Computed values

According to r²SCAN, BaMo6S8 in R-3 has an enthalpy of formation of -1.1 eV per atom.
At the r2SCAN+rVV10 level, K₂HgSe₂ in I4/mmm, No. 139 shows an enthalpy of formation of -1.0 eV per atom.
At the r2SCAN+rVV10 level, ErLuCl₆ in Amm2, No. 38 shows an enthalpy of formation of -2.6 eV per atom.
At the r²SCAN level, BaRh2P2 in I4/mmm shows an enthalpy of formation of -1.1 eV per atom.
According to r²SCAN, Mg₃ScAl₅Si₃N₁₂ in P1, No. 1 has an enthalpy of formation of -1.5 eV per atom.
According to r2SCAN+rVV10, Mg₂HfC₂ in P3̄m1, No. 164 has an enthalpy of formation of -0.2 eV per atom.
According to RPBE, TiNbSiGe in Pmm2 (remark: doubtful: it includes the strain energy of another functional's geometry) has an enthalpy of formation of -0.4 eV per atom.
According to r²SCAN, Mo₃Se₂S₄ in C2/c, No. 15 has an enthalpy of formation of -0.9 eV per atom.
According to r²SCAN, inverse Heusler Fe₂CoAl has an enthalpy of formation of -0.2 eV per atom.
At the r2SCAN+U level, K2Mn3V8O17 in C2 shows an enthalpy of formation of -2.4 eV per atom.
At the r²SCAN level, Cs₃Na₂TaO₅ in Cc, No. 9 shows an enthalpy of formation of -2.1 eV per atom.
At the r²SCAN level, K₂GeO₃ in Cmc2₁, No. 36 shows an enthalpy of formation of -1.9 eV per atom.
According to r2SCAN+rVV10, Rb₂LiTl₂Cl₅ in P4/m, No. 83 has an enthalpy of formation of -1.8 eV per atom.
At the r²SCAN level, SrPd₃ in Pm3̄m, No. 221 shows an enthalpy of formation of -0.4 eV per atom.
According to GGA-PBE, AuIn2 in Fm-3m has an enthalpy of formation of -0.2 eV per atom. In experiments on it, the formation enthalpy is -18 kcal/mol (298.15 K).
At the r²SCAN level, TaNi₂Os in Pmmn, No. 59 shows an enthalpy of formation of -0.2 eV per atom.
According to r²SCAN, Rb₂LiYF₆ in Fm3̄m, No. 225 has an enthalpy of formation of -3.6 eV per atom.
According to LDA, W₂MoO₉ in Cmmm, No. 65 (remark: doubtful: it includes the strain energy of another functional's geometry) has an enthalpy of formation of -2.3 eV per atom.
According to r2SCAN+D4, AgBiSeS in Cc, No. 9 has an enthalpy of formation of -0.3 eV per atom.
At the rev-vdW-DF2 level, Na₂RhH₂ in I4/mmm, No. 139 shows an enthalpy of formation of -0.1 eV per atom.
At the r²SCAN level, K₂AgP in Cmcm, No. 63 shows an enthalpy of formation of -0.5 eV per atom.
According to r2SCAN+D3(BJ)-ATM, Ti₃NbN₄ in P4/mmm, No. 123 has an enthalpy of formation of -1.8 eV per atom.
At the GGA-PBE level, Cd₂BP₅ in I4̄, No. 82 shows an enthalpy of formation of -0.1 eV per atom.
According to LDA, TiTaAl₂ in P4/mmm, No. 123 has an enthalpy of formation of -0.3 eV per atom.
According to r²SCAN, Y₂Cd₁₇ in R3̄m, No. 166 (NSP calculation) has an enthalpy of formation of -0.1 eV per atom.
According to GGA-PBE, Sc2Tl in P63/mmc has an enthalpy of formation of -0.3 eV per atom.
At the r2SCAN+D4 level, hexagonal beta-CuSCN shows an enthalpy of formation of 0.1 eV per atom.
According to PBE+D3, LiSiH₃O₃ in Pna2₁, No. 33 (remark: doubtful: it includes the strain energy of another functional's geometry) has an enthalpy of formation of -1.4 eV per atom.
At the HSE06 level, NaLi₄F₅ in I4/m, No. 87 shows an enthalpy of formation of -3.0 eV per atom.
According to GGA-PBE, Rb2C6H in R-3m has an enthalpy of formation of 0.0 eV per atom.
At the r²SCAN level, KBaTa₂O₆ in Fm3̄m, No. 225 shows an enthalpy of formation of -3.1 eV per atom.
According to r2SCAN+rVV10, Li₃Ag₉Au₄Te₈ in R3, No. 146 has an enthalpy of formation of -0.3 eV per atom.